Calculated properties

Calculations on niobium disulfide (NbS2) (space group P-3m1) with GFN1-xTB (tight binding) yield a unit cell volume of 45.91 Å³, a number of atoms in the cell of 3 and a volume per atom of 15.30 Å³.